amorphous Si48Al32Y20 oxide / r²SCAN+rVV10 (remark: a learned potential made the glass) / mass density (ρ) 3.14 g/cm^3
V₄GeSiN₂ (P-6m2) / r²SCAN / calculated density 5.96 g/cm^3
La₅Pt₂O₁₂ (C2/m) / r²SCAN / calculated density 7.22 g/cm^3 / formation energy with respect to competing phases -16 meV atom⁻¹ / cohesive energy 6.15 eV/atom
U₂CuNiP₄ (P2₁/m), (2+2) SL / PBEsol / calculated density 9.623 g/cm^3 / average nearest-neighbor distance 2.512 angstrom / a 7.397 angstrom / unit-cell edge length b 3.699 angstrom / lattice parameter c 9.110 angstrom / β angle of the conventional unit cell 90.04 degrees
Cu3N (Pm-3m) / r²SCAN / calculated density 6.25 g/cm^3 / cohesive energy 3.88 eV/atom [expt.: density = 5.84 g/cm³ (298 K)]
a-Ti–Ba–O (28.3 at.% Ti, 7.5 at.% Ba and 64.2 at.% O) / r²SCAN+rVV10 (remark: a learned potential made the glass) / mass density (ρ) 4.292 g/cm^3 / Young's modulus 91.910 GPa / mean cationic coordination number ⟨CN⟩ 6.174 / average distance between bonded atoms 2.206 angstrom / formation energy per atom (E_form) -3.360 eV/atom
Hf3TaC2N2 (R-3m) / r²SCAN / calculated density 13.71 g/cm^3 / average nearest-neighbor distance 2.250 angstrom / a 3.206 angstrom / lattice parameter c 31.36 angstrom / avg. NN distance at the Hf site (6 neighbors) 2.270 angstrom
Ge₂SeS (Pmc2₁) / r²SCAN+D4 / calculated density 4.70 g/cm^3 / formation energy with respect to competing phases 23 meV atom⁻¹
MoYZrAl metallic glass (atomic ratio Mo:Y:Zr:Al = 51:20:17:12) / r²SCAN (remark: a learned potential made the glass) / mass density (ρ) 7.04 g/cm^3
LaHfCoSi (Pmm2) / r²SCAN / calculated density 7.89 g/cm^3 / formation energy with respect to competing phases 66 meV atom⁻¹ / cohesive energy 5.49 eV/atom / density of states at the Fermi level 0.52 per eV per atom
NiSiP metallic glass (atomic ratio Ni:Si:P = 71:6:23) / r²SCAN (remark: a learned potential made the glass) / mass density (ρ) 7.598 g/cm^3 / average atomic coordination 11.3 / average distance between bonded atoms 2.448 angstrom / formation energy per atom (E_form) -0.406 eV/atom
Cu₁₂GeV₄S₁₆ (R3m) / r²SCAN / calculated density 4.05 g/cm^3 / formation energy with respect to competing phases 89 meV atom⁻¹ / cohesive energy 4.14 eV/atom
LaOsSi (P4/nmm) / r²SCAN+rVV10 / calculated density 9.23 g/cm^3 / formation energy with respect to competing phases -36 meV atom⁻¹ / cohesive energy 6.57 eV/atom / density of states at the Fermi level 0.72 per eV per atom
K₂UW₂O₁₀ (Pnma) / r²SCAN / calculated density 6.01 g/cm^3 / formation energy with respect to competing phases -9 meV atom⁻¹ / cohesive energy 6.08 eV/atom
Co2MoAl (Fm-3m) / r²SCAN / calculated density 7.95 g/cm^3 / formation energy with respect to competing phases 42 meV atom⁻¹ / cohesive energy 4.90 eV/atom / density of states at the Fermi level 0.63 per eV per atom
Li2In3SbO8 (P4332) / r²SCAN / calculated density 5.65 g/cm^3 / formation energy with respect to competing phases 38 meV atom⁻¹ / cohesive energy 4.39 eV/atom
WPtP metallic glass (atomic ratio W:Pt:P = 74:8:18) / r²SCAN (remark: a learned potential made the glass) / mass density (ρ) 16.763 g/cm^3 / average atomic coordination 11.957 / average distance between bonded atoms 2.801 angstrom / formation energy per atom (E_form) 0.142 eV/atom
InGeS (R-3m) / r²SCAN+rVV10 / calculated density 4.81 g/cm^3 / formation energy with respect to competing phases 22 meV atom⁻¹ / cohesive energy 3.72 eV/atom
a-Si–Ta–O (20.5 at.% Si, 11 at.% Ta and 68.5 at.% O) / a learned potential / mass density (ρ) 3.847 g/cm^3 / number density n 63.225 atoms/nm³ / mean cationic coordination number 4.411
FeCo₃Ga₂ (P4/mmm) / r²SCAN / calculated density 8.85 g/cm^3
PdIn (Pnma) / PBEsol / calculated density 10.35 g/cm^3 / average nearest-neighbor distance 2.736 angstrom / a 5.777 angstrom / unit-cell edge length b 4.480 angstrom / lattice parameter c 5.486 angstrom / avg. NN distance at the In site (6 neighbors) 2.775 angstrom
La₂RhAu (Amm2) / r²SCAN / calculated density 9.319 g/cm^3 / average nearest-neighbor distance 2.845 angstrom / a 4.614 angstrom / unit-cell edge length b 4.132 angstrom / lattice parameter c 10.80 angstrom / avg. NN distance at the Rh site (9 neighbors) 3.124 angstrom
Nb2MoZn6 (I4/mmm) / r²SCAN / calculated density 8.38 g/cm^3 / formation energy with respect to competing phases 139 meV atom⁻¹ / cohesive energy 3.08 eV/atom / density of states at the Fermi level 0.31 per eV per atom
Co5Pd10B (I4) / r²SCAN / calculated density 10.48 g/cm^3 / formation energy with respect to competing phases 60 meV atom⁻¹ / cohesive energy 4.46 eV/atom / density of states at the Fermi level 0.50 per eV per atom
B3ON2F (Pnma) / r²SCAN+rVV10 / calculated density 2.32 g/cm^3 / formation energy with respect to competing phases 19 meV atom⁻¹ / cohesive energy 6.58 eV/atom
La₂Pd₃AuAs₄ (P-4m2) / r²SCAN / calculated density 9.01 g/cm^3
a-SbSe / r²SCAN+rVV10 (remark: a learned potential made the glass) / mass density (ρ) 5.417 g/cm^3 / Young's modulus 21.738 GPa / average atomic coordination 2.636 / average distance between bonded atoms 2.701 angstrom / formation energy per atom (E_form) -0.127 eV/atom
Hf₂ZrN₄ (Fd-3m) / r²SCAN / calculated density 8.97 g/cm^3 / formation energy with respect to competing phases 18 meV atom⁻¹ / cohesive energy 7.20 eV/atom
Hf₂ZrTa₃Fe₆ (Cmmm) / r²SCAN / calculated density 12.20 g/cm^3 / average nearest-neighbor distance 2.660 angstrom / a 4.379 angstrom / unit-cell edge length b 13.14 angstrom / lattice parameter c 6.271 angstrom / avg. NN distance at the Fe site (14 neighbors) 2.872 angstrom
CuSi2O5 (Pmma) / r²SCAN+U / calculated density 3.40 g/cm^3 / formation energy with respect to competing phases 66 meV atom⁻¹
Hg3Cd8RuSe12 (P1), no spin / r²SCAN+rVV10 / calculated density 6.36 g/cm^3 / cohesive energy 2.63 eV/atom / density of states at the Fermi level 0.031 per eV per atom
PdInF₅ (Pnna) / r²SCAN / calculated density 5.31 g/cm^3 / formation energy with respect to competing phases 53 meV atom⁻¹ / cohesive energy 3.71 eV/atom